First-principles data

GeH2As2O8·H2O (P1) by r2SCAN+rVV10 → unit cell volume 175.5 Å³, number of atoms in the cell 16
Li8P2Se (Immm) by HSE06 → unit cell volume 313.9 Å³, number of atoms in the cell 22
MgCd3O4 (Cmc21) by r2SCAN → unit cell volume 482.2 Å³, number of formula units Z 4, volume per atom 15.07 Å³
barium bismuth tantalate (I4/mmm) by HSE06 → unit cell volume (28 atoms) 383.0 Å³
FePt2Ni8 (C2/m) by r2SCAN → cell volume 255.9 Å³, number of atoms in the cell 22
CaLa2O2 (I4/mmm) by r2SCAN → unit cell volume (Z = 2) 304.5 Å³
HfV3 (Cmmm) by PBEsol → conventional cell volume 119.9 Å³, number of atoms in the cell 8, volume per atom 14.99 Å³
vacancy-ordered double perovskite Rb2SnCl6 (Fm-3m) by PBE → conventional cell volume (36 atoms) 1143 Å³, volume per atom 31.75 Å³
Ra5Ag10HfGe4S20 (I222) by r2SCAN → unit cell volume (80 atoms) 2016 Å³
In2AlN3 (P-3m1) by PBE → unit-cell volume 68.92 Å³, number of formula units Z 1
La2YLuO6 (P3m1) by MACE-MPA-0+D3(BJ) (machine-learned potential) → unit cell volume (10 atoms) 145.4 Å³, volume per atom 14.54 Å³
BaMn2Cr2F12 (R3m) by r2SCAN → unit-cell volume (hexagonal axes) 777.2 Å³, number of atoms in the cell 51, volume per atom 15.24 Å³
TaMoRuCo2Rh3 (Pm) by r2SCAN → conventional cell volume 107.1 Å³, number of atoms in the cell 8
Ga4SnSb2Te (Fmm2) by r2SCAN → cell volume (Z = 12) 2824 Å³, volume per atom 29.41 Å³
Ti5Fe4Rh (P4/mmm) by SevenNet-0 (machine-learned potential) → cell volume V 133.6 Å³, number of formula units Z 1
BaSn (P4/mmm) by mBEEF → cell volume V (Z = 1) 72.43 Å³
In2Al5As6Bi (R3m) by PET-OMAD-S (machine-learned potential) → volume of the conventional unit cell (hexagonal axes) 1063 Å³, number of atoms in the cell 42
Ta3AgAu (I4mm) by r2SCAN → volume of the unit cell (Z = 2) 175.2 Å³
YBi (P63/mmc) by r2SCAN → unit cell volume (8 atoms) 256.8 Å³
Pb3Zn3S4Te2 (P3m1) by AM05 → unit cell volume 336.3 Å³, number of atoms in the cell 12
Pd2CuAl3 (P4/mmm) by PET-MAD-S 1.6 (machine-learned potential) → volume of the conventional unit cell (6 atoms) 82.52 Å³
TlPdF3 (Pm-3m) by r2SCAN → cell volume (Z = 1) 79.50 Å³, volume per atom 15.90 Å³
CH3F2NOS (P-1) by r2SCAN+D4 → cell volume V 200.8 Å³, number of atoms in the cell 18, volume per atom 11.16 Å³
BeZn2STe2 (P6_3mc) by MACE-MPA-0 (machine-learned potential) → cell volume V 289.2 Å³, number of formula units Z 2